When p-type transport in CaZn2P2 [P-3m1, #164] is calculated with HSE06 + SOC, the largest ratio of power factor to scattering time at room temperature with a thermopower of at least 100 μV/K in magnitude is 7.4 ×10¹⁰ W/(m K² s).